First-principles data

formula, space group, functional, result
Pb6Te4O12Br4, C2/m, r2SCAN, linear pressure coefficient of Eg -22.3 meV/GPa; calculated change in band gap per unit volumetric strain 0.83 eV; calculated hydrostatic deformation potential of the lowest direct gap (dE/d ln V) 0.85 eV; B 37.0 GPa
EuMg2Sb2, P-3m1, r2SCAN+rVV10, linear pressure coefficient of Eg -43.7 meV/GPa; calculated change in band gap per unit volumetric strain 1.89 eV; calculated hydrostatic deformation potential of the lowest direct gap (dE/d ln V) 1.47 eV; d ln μ/d ln V of the magnetic moment μ 0.02; B 43.3 GPa
C20H24Cl2N8Ru, I4, r2SCAN+rVV10, linear pressure coefficient of Eg -66.5 meV/GPa; calculated change in band gap per unit volumetric strain 0.76 eV; calculated hydrostatic deformation potential of the lowest direct gap (dE/d ln V) 0.76 eV; B 11.4 GPa
RhAgF6, P2_1/c, r2SCAN, linear pressure coefficient of Eg 3.1 meV/GPa; calculated change in band gap per unit volumetric strain -0.08 eV; calculated hydrostatic deformation potential of the lowest direct gap (dE/d ln V) 0.40 eV; d ln μ/d ln V of the magnetic moment μ -0.01; B 26.8 GPa
La2CuP2O, C2/m, r2SCAN, linear pressure coefficient of Eg -0.3 meV/GPa; calculated change in band gap per unit volumetric strain 0.03 eV; calculated hydrostatic deformation potential of the lowest direct gap (dE/d ln V) -0.17 eV; B 89.8 GPa
Cu2C5NH4SBr, Pc, r2SCAN, linear pressure coefficient of Eg 44.8 meV/GPa; calculated change in band gap per unit volumetric strain -1.00 eV; calculated hydrostatic deformation potential of the lowest direct gap (dE/d ln V) 0.36 eV; B 22.3 GPa
Ca2SrSe3, P-3m1, r2SCAN+rVV10, linear pressure coefficient of Eg -45.2 meV/GPa; calculated change in band gap per unit volumetric strain 2.32 eV; calculated hydrostatic deformation potential of the lowest direct gap (dE/d ln V) 1.57 eV; B 51.3 GPa
C6H8N2, P21/c, r2SCAN+rVV10, linear pressure coefficient of Eg -149 meV/GPa; calculated change in band gap per unit volumetric strain 1.77 eV; calculated hydrostatic deformation potential of the lowest direct gap (dE/d ln V) 1.36 eV; B 11.9 GPa
TaBa3NaO6, R-3c, r2SCAN, linear pressure coefficient of Eg 18.7 meV/GPa; calculated change in band gap per unit volumetric strain -1.74 eV; calculated hydrostatic deformation potential of the lowest direct gap (dE/d ln V) -1.74 eV; B 92.8 GPa
Mo2Cs3Br9, P6_3/mmc, r2SCAN+U+rVV10, linear pressure coefficient of Eg -74.8 meV/GPa; calculated change in band gap per unit volumetric strain 1.15 eV; calculated hydrostatic deformation potential of the lowest direct gap (dE/d ln V) 1.15 eV; d ln μ/d ln V of the magnetic moment μ 0.09; B 15.3 GPa